{"compound": "Ti(0001) on top of polar orthorhombic hafnia-type ZrO2(110)", "method": "r2SCAN+rVV10", "remark": "this method failed its lab check", "W_sep [J/m²]": 2.69, "adhesion work (no more than twice the surface energy of the metal) [J/m²]": 2.69, "Young contact angle θY [degrees]": 83}
{"compound": "CoTaAs", "space_group": "Pnma, No. 62", "method": "DFT-r2SCAN", "mean Bader atomic volume of tantalum [Å3]": 14.0, "mean Bader atomic volume of cobalt [Å3]": 11.3, "mean Bader atomic volume of arsenic [Å3]": 16.0}
{"compound": "ordered InAs0.25P0.25Sb0.5", "space_group": "Cm, No. 8", "system": "sheared by +2.4% between the [010] and [100] axes", "method": "DFT-HSE06", "computed band gap Eg [eV]": 0.3}
{"compound": "NpP2O6F2", "space_group": "C2/m", "method": "r2SCAN+rVV10", "Np-site μ_spin magnitude (incl. SOC) [μ_B]": 2.47}
{"compound": "Ir5PtS8", "space_group": "F-43m, No. 216", "method": "DFT-r2SCAN", "Re εr at 633 nm wavelength": 10, "absorptive part ε2 of the complex permittivity for 633 nm light": 8.6}
{"compound": "Ta3MgB8", "space_group": "P6/mmm, No. 191", "method": "DFT-r2SCAN", "mean Bader atomic volume of magnesium [Å3]": 5.0, "mean Bader atomic volume of tantalum [Å3]": 11.3, "mean Bader atomic volume of boron [Å3]": 9.0}
{"compound": "film of ZnAl2O4(111) on LiNbO2(0001)", "method": "r2SCAN+rVV10", "d_min (film–substrate) [Å]": 1.78}
{"compound": "melt-quenched amorphous Hf0.55Al0.23Zr0.22O1.616N0.18", "method": "r2SCAN+rVV10", "remark": "a learned potential made the glass", "dens. [g/cm3]": 7.510, "modulus of elasticity in tension [GPa]": 150.625, "mean coordination of the cations": 5.903, "average bond length [Å]": 2.068, "energy of formation from the elements [eV atom⁻¹]": -3.378}
{"compound": "GaZn2Sc3", "space_group": "P4/mmm, No. 123", "method": "DFT-r2SCAN", "mean Bader effective charge QB of Sc [e]": 1.43, "mean Bader effective charge QB of Zn [e]": -1.39, "mean Bader effective charge QB of Ga [e]": -1.50}
{"compound": "Al3CuN2S2", "space_group": "P-4m2, No. 115", "method": "DFT-r2SCAN", "remark": "doubtful", "lowest optical-branch frequency at the BZ center (negative for an imaginary mode) [1/cm]": 88.28}
{"compound": "Rb2CrCl3F", "space_group": "Immm", "method": "r2SCAN+U+rVV10", "energy above the convex hull [meV/atom]": 19, "crystallographic density Dx [g/cm3]": 3.33}
{"compound": "BaNO3Cl", "space_group": "Pnma, No. 62", "system": "Cl vacancy", "method": "r2SCAN with HSE06 band edges", "number of unpaired electrons per defect of charge +1": 0.00, "number of unpaired electrons per defect of charge 0": 1}